Computed values

Q: What does r²SCAN give for rhombohedral AuScS₂ (R3̄m, rhombohedral)?
A: The net moment is 0.00 μB per formula unit.

Task: estimate the r²SCAN+rVV10 result for RaCd2I4F2 (R-3m).
Answer: net moment 0.00 μB per formula unit

Task: estimate the r²SCAN+rVV10 result for orthorhombic Sr₄SbBr₅ (Immm, orthorhombic).
Answer: total magnetic moment 0.00 μB/formula unit

Q: What does r²SCAN give for monoclinic LaCl₂F (C2/c, monoclinic)?
A: The magnetic moment is 0.00 μB/formula unit.

Task: estimate the PBEsol result for BaPtMnGa (Cm) (remark: another spin order may be lower).
Answer: net moment per formula unit 3.19 μB

Q: What does r²SCAN give for cubic LuSc₃Sb₄ (Pm3̄m, cubic)?
A: The magnetic moment is 0.00 μB per formula unit.

Q: What does r²SCAN+rVV10 give for LaGaBiSb (C2221)?
A: The net magnetic moment is 0.00 μB per formula unit.

Task: estimate the PBEsol result for MnFePdGa (F-43m) (remark: another spin order may be lower).
Answer: magnetic moment per formula unit 4.07 μB

Q: What does PBEsol+U+SOC give for tetragonal NdRu₂P₂ (I4/mmm, tetragonal) (remark: not the ground state)?
A: The total magnetic moment is 3.08 μB/formula unit.

Task: estimate the r²SCAN result for orthorhombic CaH(BH₄) (Pmn2₁, orthorhombic).
Answer: magnetic moment 0.00 μB/formula unit

Q: What does PBE give for orthorhombic HoPd₂Ge (Pnma, orthorhombic) (remark: 4f moments left out)?
A: The total spin moment is 0.00 μB per formula unit.

Q: What does r²SCAN give for trigonal RhPt₆Ag₃ (P3m1, trigonal) (remark: another spin order may be lower)?
A: The total spin moment is 2.19 μB/formula unit.

Task: estimate the r²SCAN result for hexagonal ZnTi₃N₂ (P6₃/mmc, hexagonal).
Answer: magnetic moment 0.00 μB per formula unit

Q: What does r²SCAN+rVV10 give for tetragonal PaPbSb (P4/nmm, tetragonal)?
A: The magnetic moment is 0.00 μB per formula unit.

Q: What does r²SCAN give for NiPtAl3 (P21/m)?
A: The net magnetic moment is 0.00 μB per formula unit.

Task: estimate the r²SCAN+rVV10 result for orthorhombic MgMn₂Hg₂Te₅ (Imm2, orthorhombic) (remark: not the ground state).
Answer: magnetic moment 10.0 μB per formula unit